DFT results

Within r2SCAN+rVV10, KBrO3 (space group R3m, #160) is found to have a magnetic moment of 0.00 μB/formula unit.
Au12Mo2Cr (space group I4/m, #87) was studied in PBEsol (remark: another spin order may be lower), where its net moment equals 6.84 μB per formula unit.
Within r2SCAN+U, Al2Np2O5 (space group P4/mmm) is found to have a magnetic moment per formula unit of 0.00 μB.
FeNi11Ga2Al2 (space group P4/mmm) was studied in r²SCAN, where its total magnetic moment equals 5.99 μB per formula unit.
Fe2Pt (space group R32) was studied in WC (remark: another spin order may be lower), where its magnetic moment equals 5.63 μB per formula unit.
Within rev-vdW-DF2, Sb2Se (space group P-3m1, #164) is found to have a net moment of 0.00 μB/formula unit.
Within HSE06, ZnNiTe3O8 (space group C2) is found to have a total spin moment of 0.00 μB per formula unit.
Within r²SCAN, CrNiO4 (space group Cmcm, #63) is found to have a magnetic moment of 0.00 μB per formula unit.
Within r²SCAN, Gd3AlO6 (space group Cmc21) (remark: the magnetic order is undecided) is found to have a net moment per formula unit of 0.00 μB.
Within HSE06, La7YO12 (space group C2/c) is found to have a total magnetic moment per formula unit of 0.00 μB.
Within r²SCAN, CrLaCl3F3 (space group Fmm2, #42) (remark: another spin order may be lower) is found to have a total spin moment of 3.00 μB per formula unit.
Within r²SCAN, BaMg5As4 (space group P-3m1) is found to have a net magnetic moment of 0.00 μB/formula unit.
BaBe2P2O8 (space group P-3, #147) was studied in r²SCAN, where its net magnetic moment per formula unit equals 0.00 μB.
U4Ir4GaSn (space group P4/m) was studied in HISS (remark: another spin order may be lower), where its magnetic moment equals 8.15 μB per formula unit.
Within mBEEF, AgCeGe (space group P63mc, #186) (remark: other calculations of this phase find no net moment) is found to have a magnetic moment of 1.03 μB/formula unit.
Within PBE, MnC2O5 (space group C2, #5) is found to have a total spin moment of 0.00 μB/formula unit.
Within PBEsol, Zr2VSe6 (space group R-3) (remark: another spin order may be lower) is found to have a magnetic moment of 1.15 μB/formula unit.
PuY3Rb4O8 (space group R-3m, #166) was studied in r2SCAN+U, where its net magnetic moment equals 5.00 μB/formula unit.
Within r²SCAN, Ni6Ca4O13 (space group Fmm2, #42) is found to have a total spin moment of 0.00 μB/formula unit.
MnLu4S7 (space group Cm, #8) was studied in r²SCAN, where its total magnetic moment per formula unit equals 0.00 μB.
Within r2SCAN+rVV10, Ca2ZrO4 (space group Pbam) is found to have a magnetic moment per formula unit of 0.00 μB.
Within PBE+U, Bi2NiCoEu (space group P4/nmm, #129) (remark: another spin order may be lower) is found to have a total spin moment per formula unit of 7.38 μB.
CoNi5S8 (space group R-3m, #166) was studied in r²SCAN, where its net moment equals 0.00 μB/formula unit.
Within revTPSS, Co4WTi (space group F-43m, #216) is found to have a magnetic moment of 1.95 μB per formula unit.